Computed values

PBE+U predicts that K4CoO3 in Cc has a unit cell volume (Z = 4) of 677.4 Å³ and a volume per atom of 21.17 Å³.